Computed values

compound, symmetry, theory, result
Rb₂Ra₂S₂O, Cm, r²SCANh, conventional cell volume 538.2 Å³; number of formula units Z 2
ordered InP₀.₅As₀.₅, P3m1, GFN1-xTB (tight binding), conventional cell volume (12 atoms) 327.2 Å³